| crystal | space group | functional | result |
|---|---|---|---|
| double perovskite Ba2CaMoO6 | - | r2SCAN | highest O NQR frequency 0.100 MHz |
| Cs2NaSmI6 | Fm-3m | r²SCAN+rVV10 | highest I NQR frequency 56.6 MHz |